Computed values

- monoclinic magnesium molybdenum oxide (MgMo2O4) in Cm, no. 8: r²SCAN+U electron DOS effective mass 1.8 mₑ, electron effective density of states (Nc) at 300 K 6.3e+19 per cm³, energy difference from the first conduction band to the next with the same spin 0.36 eV, hole effective mass m_h* 3.8 mₑ, effective hole mass for density of states calculations 2.6 mₑ, 300 K effective density of valence-band states N_V 1e+20 per cm³
- tetragonal intermetallic Ta5VPt2 in P-4m2, no. 115, NM calculation: PBEsol electronic density of states near the Fermi level (within about 0.4 eV) 1.046 states/eV per atom, ΔE with respect to the FM-initialized state 3.39 meV per V atom
- monoclinic Y4GaSeS2 in P2/m, no. 10: r2SCAN ε″ (interband, 3 eV) 6.5, ε″ (interband, 5 eV) 5.8
- orthorhombic lithium actinium silver oxide (LiAc4AgO8) in Cmmm, no. 65: r2SCAN electric field gradient V_zz at Li 0.37 ×10²¹ V/m², asymmetry parameter of the electric field gradient at Li 0.00, Li NQCC (absolute value) 0.360 MHz, frequency of the uppermost Li NQR line 0.180 MHz, electric field gradient V_zz at Ag 3.03 ×10²¹ V/m², asymmetry parameter of the electric field gradient at Ag 0.01
- rhombohedral sodium chromium niobium sulfide (Na3Cr3NbS8) in R-3m, no. 166: r2SCAN magnetic moment 0.53 μB/atom
- orthorhombic scandium iridium germanide (ScIrGe) in Pnma, no. 62, conduction electrons: HSE06 + spin-orbit coupling (S²σ/τ)_max at T = 300 K 8.9 ×10¹⁰ W/(m K² s), (S²σ/τ)_max at T = 600 K 24 ×10¹⁰ W/(m K² s), (S²σ/τ)_max at T = 900 K 27 ×10¹⁰ W/(m K² s)
- CuSe₇SiTb₃ in P6₃, antisite terbium on the copper sublattice: r²SCAN with HSE06 band edges (remark: further charges may be stable) number of unpaired spins in the +2 charge state (4f electrons not counted) 0.00, number of unpaired spins in the +1 charge state (4f electrons not counted) 1
- orthorhombic Ga2SbAs in Cmmm, no. 65: HSE06 computed bandgap energy 0.72 eV; vs expt.: GaAs0.5Sb0.5 (alloy, F-43m): band gap = 0.81 eV